Computed values

monoclinic CoPd6Pt (space group C2/m, no. 12)
functional: r2SCAN+SOC
m_orb(Co) for M ∥ b: 0.097 μ_B
m_orb(Pt) for M ∥ b: 0.156 μ_B

orthorhombic AsMnSe (space group Pmn2_1, no. 31)
functional: r2SCAN+SOC
m_orb(Se) for M ∥ b: 0.000 μ_B
m_orb(Se) for M ∥ c: 0.003 μ_B